We ran DFT-PBE on rock salt cadmium monosulfide and found that its cell volume is 166.6 Å³ and its number of formula units Z is 4.